Computed values

Bi3W2SbO12 (P1), temperature: 900, doping: 19 / r2SCAN's bands with HSE06's correction to the gap (without spin-orbit coupling) / computed bandgap used in the calculation (negative if the bands overlap) 2.80 eV